Simulation summary

a dielectric-dependent hybrid+SOC run on interface of K0.5Ag0.5Nb0.5Sb0.5O3 with potassium niobate, strained to KNbO3 (001) finished: valence band offset (K0.5Ag0.5Nb0.5Sb0.5O3 relative to KNbO3) = -0.116 eV, calculated bandgap of K0.5Ag0.5Nb0.5Sb0.5O3 = 4.132 eV, calculated bandgap of KNbO3 = 2.889 eV